First-principles data

When In₅IrZr in P4/mmm is calculated with DFT-r2SCAN, the mean atomic volume is 22 Å3/atom.

We ran HSE06 + spin-orbit coupling on CdAg₂SiSe₂S₂ in C2 and found that its undoped Seebeck coefficient along the best-conducting direction at 900 K is -608 μV/K, its zero-doping Seebeck coefficient at 900 K in the second most conductive principal direction is -632 μV/K and its 900 K undoped thermopower along the axis of third-highest σ is -886 μV/K.

When a (101̄0)-oriented GaCo₃ surface in P6₃/mmc is calculated with RPBE, the N adsorption energy (RPBE) is 0.03 eV.

When Ta₇LuO₁₉ in P6̄c2 is calculated with DFT-r2SCAN, the hole effective mass in the ab plane is 5.8 m0 and the mh* (∥ c) is 12 m0.

We ran r2SCAN + spin-orbit coupling on CB electrons in BiGeF₅ in P1 and found that its thermopower S with 1e+18 carriers/cm³ at 300 K is -621 μV/K, its thermopower S with 1e+19 carriers/cm³ at 300 K is -424 μV/K, its thermopower S with 1e+20 carriers/cm³ at 300 K is -235 μV/K and its thermopower S with 1e+21 carriers/cm³ at 300 K is -77 μV/K.

We ran DFT-r2SCAN on Ga₈Cu₄Yb in I4/mmm and found that its ε″ (interband, 0.5 eV) is 96, its ε″ (interband, 0.75 eV) is 72, its ε″ (interband, 1 eV) is 61, its ε″ (interband, 1.25 eV) is 51, its ε″ (interband, 1.5 eV) is 53 and its ε″ (interband, 2 eV) is 36.

We ran rVV10 on PdTeSe in P2₁/c and found that its lowest optical phonon frequency at Γ (imaginary shown as negative) is 51.43 cm⁻¹.

When Co2ZnB in P21/m is calculated with SG4, the density of states within about 0.4 eV of the Fermi energy is 0.792 states/eV per atom.

We ran r2SCAN+U on MnB₂O₄ in Pbcn and found that its ΔHf is -2.5 eV/atom.

When La₂CaSr in R3m is calculated with DFT-r2SCAN, the plasma frequency ωp is 1.56 eV, the √⟨v_F²⟩ is 2.33 ×10⁵ m/s, the ρλ is 50.0 ×10⁻¹⁶ Ω m², the plasma frequency along the direction where it is lowest is 1.55 eV, the max. plasma freq. is 1.56 eV and the resistivity–mean free path product along the best axis is 49.9 ×10⁻¹⁶ Ω m².

We ran DFT-r2SCAN on Nb₅EuK₂O₁₅ in Pbam and found that its elastic stiffness C11 is 279 GPa, its elastic stiffness C12 is 80.2 GPa, its elastic stiffness C13 is 79.5 GPa, its elastic stiffness C22 is 285 GPa, its elastic stiffness C23 is 99.8 GPa and its elastic stiffness C33 is 373 GPa.

When Ni₂BaF₆ in P3̄1m is calculated with r2SCAN+U shifted to the HSE06 gap, the direct-transition absorption onset at α = 1 × 10⁴ cm⁻¹ is 6.36 eV, the computed absorption onset relative to the band gap is 0.18 eV, the direct-transition absorption onset at α = 10 × 10⁴ cm⁻¹ is 8.34 eV, the α at 589 nm (direct transitions only) is 0.00 per μm and the η_max of an ideal 0.5 μm thick solar cell (direct transitions only) is 0.0 %.